We ran PBEsol on V2Rh [Fd-3m] and found that its frequency of the lowest Γ-point optical mode (negative values denote imaginary frequencies) is 134.4 cm^-1. We ran r²SCAN on Cu5Sb2 [Ibam] and found that its Fermi-level density of states is 0.30 per eV per atom. We ran r²SCAN+rVV10 on C6H16Cl2GeN8 [C2/c] and found that its electron density-of-states effective mass is 5.1 m_e, its N_C (300 K) is 2.9e+20 per cm³, its gap to the next-higher conduction band is 0.00 eV, its effective hole mass is 25 m_e, its hole density-of-states effective mass is 16 m_e and its hole effective density of states (Nv) at 300 K is 1.5e+21 per cm³. When NbPd2Ag [P4/mmm] is calculated with r²SCAN, the main component V_zz of the EFG tensor at Nb is 0.19 ×10²¹ V/m², the asymmetry parameter of the electric field gradient at Nb is 0.00, the magnitude of e²qQ/h at the Nb site is 1.45 MHz, the max. NQR freq. (Nb) is 0.242 MHz, the main component V_zz of the EFG tensor at Pd is 0.96 ×10²¹ V/m² and the asymmetry parameter of the electric field gradient at Pd is 0.00. When YAgP2Se6 [P-31c] is calculated with HSE06, the theoretical single-layer band gap is 2.56 eV. We ran r²SCAN with HSE06 band edges on S vacancy in Cu2CdGeSeS3 [Cm] (site 2a at 0.89 0 0.75, in the growth that favours it most) (remark: further charges may be stable) and found that its energy of formation for net charge 0 with the electron chemical potential at the VBM is 1.32 eV. When Sc2FeC2 [C2/m] is calculated with r²SCAN, the theoretical electronic band gap is 0.00 eV. When AgBa2Si3 [Fddd] is calculated with r²SCAN+SOC (remark: The undoped crystal's own electrons and holes change the coefficient by 10 μV/K or more up to 10¹⁹ per cm³ at 300 K, up to 10²⁰ at 600 K and up to 10²¹ at 900 K, and the second set's often at heavier doping and lower temperature too. Those values, of which some even have their sign reversed, hang on the gap, and on giving electrons and holes the same relaxation time. r2SCAN usually makes a gap too narrow), the Seebeck coefficient along a at zero doping and T = 600 K is -105 uV/K, the Seebeck coefficient along a at zero doping and T = 900 K is -118 uV/K, the thermopower S (undoped, b direction, 300 K) is -87 uV/K, the thermopower S (undoped, b direction, 600 K) is -74 uV/K and the thermopower S (undoped, b direction, 900 K) is -76 uV/K. When the 121Sb Mössbauer spectrum of Au3CaSb [P21/c] is calculated with r²SCAN, the antimony isomer shift referenced to InSb is -0.70 mm/s, the Sb Mössbauer quadrupole coupling constant e²qQ is 4.56 mm/s, the main component V_zz of the EFG tensor at Sb is -10.4 ×10²¹ V/m² and the asymmetry parameter of the electric field gradient at Sb is 0.96. We ran r²SCAN+U on CrMoO4 [I41md] and found that its formation energy per atom is -2.16 eV atom⁻¹. When YNi on AlN(0001) is calculated with r²SCAN, the specific interface energy γ_i is 1.38 J m-2. When Ba4Ir2O9 [P-3m1] is calculated with r²SCAN+DMFT at 600 K, the spectral weight on magnetic ions normalised to the total at the poorer edge of the DMFT energy gap, assigned 0 if there is no gap or a broad band sets it is 0.00 %. We ran r²SCAN+rVV10 on Br8EuGa2 [C2/m] and found that its magnitude of e²qQ/h at the Ga site is 15.2 MHz and its max. NQR freq. (Ga) is 7.66 MHz. We ran r²SCAN on CaO6Pb2Te [P21/c] and found that its conduction-band effective mass is 0.60 m_e. When IrPTe [Pca21] (temperature: 300) is calculated with Boltzmann equation in PET-MAD, on a structure that the potential relaxed and DFT didn't, the wave-like tunneling fraction of κ_L at 300 K from the Boltzmann transport equation with a machine learning potential is 0.14 %, the 4-phonon scattering normalised by total scattering for heat-transporting modes at 300 K (phonon Boltzmann equation, MLFF) is 6.3 %, the phonon MFP at 50% of cumulative κ_L at 300 K from the Boltzmann transport equation with an MLIP is 132.3 nm, the κ_lat (a axis, 300 K, MLIP-BTE) is 32.87 W/m-K, the BTE-calculated LTC along the b axis at 300 K using a machine-learning force field (MLFF) is 28.87 W/m-K and the lattice thermal conductivity κ_L in the c direction at 300 K from the phonon BTE with a machine learning interatomic potential is 35.94 W/m-K. We ran r²SCAN shifted to the HSE06 gap on BaO3Ti [P63/mmc] and found that its refractive index extrapolated to infinite wavelength is 2.18, its ε_inf is 4.74, its index of refraction at 589 nm is 2.25, its optical birefringence (λ → ∞) is 0.075, its birefringence Δn at 589 nm is 0.086 and its constringence is 21. Measurements on BaO3Ti (P4mm) find a refractive index of 2.4 (average index), an electronic permittivity of 5.8 (square of refractive index) and a size of the birefringence of 0.07 (single crystal).